First-principles data

Ti2Mn2RhIrAl2 (P-4m2) was studied in r²SCAN, where its titanium electric field gradient (Vzz) equals -0.99 ×10²¹ V/m², its magnitude of e²qQ/h at the Ti site equals 5.94 MHz, its max. NQR freq. (Ti) equals 1.26 MHz, its rhodium electric field gradient (Vzz) equals -1.30 ×10²¹ V/m² and its ηQ(Rh) equals 0.55. Within r²SCAN, La2ScP3 (P-3m1) is found to have a lanthanum electric field gradient (Vzz) of -0.34 ×10²¹ V/m², a ηQ(La) of 0.00, a magnitude of e²qQ/h at the La site of 1.69 MHz, a max. NQR freq. (La) of 0.362 MHz, a scandium electric field gradient (Vzz) of 0.20 ×10²¹ V/m² and a ηQ(Sc) of 0.00.